Computed values

crystal & symmetry & system & functional & remark & result \\
\hline
tetragonal β-bismuth sesquioxide & - & at 300 K & r2SCAN meta-GGA & - & lattice thermal conductivity κ$_{L}$ 1.2 W m⁻¹ K⁻¹; k$_{L}$ (no isotope scattering) 1.2 W m⁻¹ K⁻¹; lattice thermal conductivity of a polycrystal with 100 nm grains 1.0 W m⁻¹ K⁻¹; thermal diffusivity due to phonons 0.59 mm²/s; volumetric heat capacity at constant volume 2.04 MJ/(m³ K); heat-capacity-weighted anharmonic linewidth (% of frequency) 5.6 \\
BiSbTe3 & R3m & at 600 K & r2SCAN+rVV10 & - & lattice thermal conductivity κ$_{L}$ 0.77 W m⁻¹ K⁻¹; k$_{L}$ (no isotope scattering) 0.77 W m⁻¹ K⁻¹; lattice thermal conductivity of a polycrystal with 100 nm grains 0.64 W m⁻¹ K⁻¹; thermal diffusivity due to phonons 0.63 mm²/s; volumetric heat capacity at constant volume 1.22 MJ/(m³ K); heat-capacity-weighted anharmonic linewidth (% of frequency) 6.7 \\
Ba1 P1 & P$\bar{6}$2m & at 300 K & r2SCAN+rVV10 & - & lattice thermal conductivity κ$_{L}$ 2.5 W m⁻¹ K⁻¹; k$_{L}$ (no isotope scattering) 2.5 W m⁻¹ K⁻¹; lattice thermal conductivity of a polycrystal with 100 nm grains 1.7 W m⁻¹ K⁻¹; thermal diffusivity due to phonons 2.1 mm²/s; volumetric heat capacity at constant volume 1.19 MJ/(m³ K); heat-capacity-weighted anharmonic linewidth (% of frequency) 3.7 \\
Ca2La3Sb3O14 & R-3m & at 600 K & r2SCAN meta-GGA & - & lattice thermal conductivity κ$_{L}$ in the a direction 1.8 W m⁻¹ K⁻¹; κ$_{L}$ along b 1.8 W m⁻¹ K⁻¹; κ$_{lat}$ (c axis) 1.8 W m⁻¹ K⁻¹ \\
indium titanate (In$_{2}$TiO$_{5}$) & Pnma & at 600 K & r2SCAN meta-GGA & - & lattice thermal conductivity κ$_{L}$ 3.0 W m⁻¹ K⁻¹; k$_{L}$ (no isotope scattering) 3.0 W m⁻¹ K⁻¹; lattice thermal conductivity of a polycrystal with 100 nm grains 2.5 W m⁻¹ K⁻¹; thermal diffusivity due to phonons 0.93 mm²/s; volumetric heat capacity at constant volume 3.24 MJ/(m³ K); heat-capacity-weighted anharmonic linewidth (% of frequency) 7.6 \\
Sr2MgPtO6 & R-3 & at 300 K & r2SCAN meta-GGA & - & lattice thermal conductivity κ$_{L}$ in the a direction 1.8 W m⁻¹ K⁻¹; κ$_{L}$ along b 1.8 W m⁻¹ K⁻¹; κ$_{lat}$ (c axis) 2.1 W m⁻¹ K⁻¹ \\
Ba1 Ca4 Te5 & C2/m & at 600 K & r2SCAN+rVV10 & - & lattice thermal conductivity κ$_{L}$ 1.9 W m⁻¹ K⁻¹; k$_{L}$ (no isotope scattering) 1.9 W m⁻¹ K⁻¹; lattice thermal conductivity of a polycrystal with 100 nm grains 1.4 W m⁻¹ K⁻¹; thermal diffusivity due to phonons 1.6 mm²/s; volumetric heat capacity at constant volume 1.20 MJ/(m³ K); heat-capacity-weighted anharmonic linewidth (% of frequency) 4.2 \\
C1 Se1 Y2 & R$\bar{3}$m & at 600 K & r2SCAN meta-GGA & - & lattice thermal conductivity κ$_{L}$ 4.5 W m⁻¹ K⁻¹; k$_{L}$ (no isotope scattering) 4.5 W m⁻¹ K⁻¹; lattice thermal conductivity of a polycrystal with 100 nm grains 3.7 W m⁻¹ K⁻¹; thermal diffusivity due to phonons 2.2 mm²/s; volumetric heat capacity at constant volume 1.99 MJ/(m³ K); heat-capacity-weighted anharmonic linewidth (% of frequency) 3.8 \\
O8 Sn1 Sr1 V2 & C2/c & at 300 K & r2SCAN meta-GGA & - & lattice thermal conductivity κ$_{L}$ 1.8 W m⁻¹ K⁻¹; k$_{L}$ (no isotope scattering) 1.8 W m⁻¹ K⁻¹; lattice thermal conductivity of a polycrystal with 100 nm grains 1.5 W m⁻¹ K⁻¹; thermal diffusivity due to phonons 0.88 mm²/s; volumetric heat capacity at constant volume 2.06 MJ/(m³ K); heat-capacity-weighted anharmonic linewidth (% of frequency) 3.3 \\
Mg4 Se5 Zn1 & R3m & at 300 K & r2SCAN+rVV10 & - & lattice thermal conductivity κ$_{L}$ 14 W m⁻¹ K⁻¹; k$_{L}$ (no isotope scattering) 15 W m⁻¹ K⁻¹; lattice thermal conductivity of a polycrystal with 100 nm grains 7.5 W m⁻¹ K⁻¹; thermal diffusivity due to phonons 9.0 mm²/s; volumetric heat capacity at constant volume 1.51 MJ/(m³ K); heat-capacity-weighted anharmonic linewidth (% of frequency) 0.72 \\
Ba3 Cu3 O12 Sc4 & I4/mcm & at 600 K & r2SCAN meta-GGA & - & lattice thermal conductivity κ$_{L}$ 1.5 W m⁻¹ K⁻¹; k$_{L}$ (no isotope scattering) 1.5 W m⁻¹ K⁻¹; lattice thermal conductivity of a polycrystal with 100 nm grains 1.4 W m⁻¹ K⁻¹; thermal diffusivity due to phonons 0.53 mm²/s; volumetric heat capacity at constant volume 2.90 MJ/(m³ K); heat-capacity-weighted anharmonic linewidth (% of frequency) 5.6 \\
downeyite (selenious anhydride) & - & at 300 K & r2SCAN+rVV10 & - & lattice thermal conductivity κ$_{L}$ 2.5 W m⁻¹ K⁻¹; k$_{L}$ (no isotope scattering) 2.5 W m⁻¹ K⁻¹; lattice thermal conductivity of a polycrystal with 100 nm grains 2.2 W m⁻¹ K⁻¹; thermal diffusivity due to phonons 1.2 mm²/s; volumetric heat capacity at constant volume 2.16 MJ/(m³ K); heat-capacity-weighted anharmonic linewidth (% of frequency) 3.1 \\
B1 Ba2 Cl17 Zr6 & I4/m & at 600 K & r2SCAN+rVV10 & - & lattice thermal conductivity κ$_{L}$ 0.44 W m⁻¹ K⁻¹; k$_{L}$ (no isotope scattering) 0.44 W m⁻¹ K⁻¹; lattice thermal conductivity of a polycrystal with 100 nm grains 0.41 W m⁻¹ K⁻¹; thermal diffusivity due to phonons 0.27 mm²/s; volumetric heat capacity at constant volume 1.63 MJ/(m³ K); heat-capacity-weighted anharmonic linewidth (% of frequency) 6.1 \\
iridarsenite (iridium diarsenide) & - & at 300 K & r2SCAN meta-GGA & - & lattice thermal conductivity κ$_{L}$ 30 W m⁻¹ K⁻¹; k$_{L}$ (no isotope scattering) 30 W m⁻¹ K⁻¹; lattice thermal conductivity of a polycrystal with 100 nm grains 13 W m⁻¹ K⁻¹; thermal diffusivity due to phonons 14 mm²/s; volumetric heat capacity at constant volume 2.16 MJ/(m³ K); heat-capacity-weighted anharmonic linewidth (% of frequency) 0.22 \\
Fe2 Sc2 Zr3 & C2/m & at 600 K & r2SCAN meta-GGA & metallic, and in good metals electrons carry most of the heat; the lattice part leaves out scattering by electrons, so may be too high & lattice thermal conductivity κ$_{L}$ 2.9 W m⁻¹ K⁻¹; k$_{L}$ (no isotope scattering) 2.9 W m⁻¹ K⁻¹; lattice thermal conductivity of a polycrystal with 100 nm grains 2.4 W m⁻¹ K⁻¹; thermal diffusivity due to phonons 1.4 mm²/s; volumetric heat capacity at constant volume 2.06 MJ/(m³ K); heat-capacity-weighted anharmonic linewidth (% of frequency) 1.8 \\
Sn3(P2O7)2 & P21/c & at 600 K & r2SCAN meta-GGA & - & lattice thermal conductivity κ$_{L}$ 0.94 W m⁻¹ K⁻¹; k$_{L}$ (no isotope scattering) 0.94 W m⁻¹ K⁻¹; lattice thermal conductivity of a polycrystal with 100 nm grains 0.87 W m⁻¹ K⁻¹; thermal diffusivity due to phonons 0.38 mm²/s; volumetric heat capacity at constant volume 2.47 MJ/(m³ K); heat-capacity-weighted anharmonic linewidth (% of frequency) 5.9 \\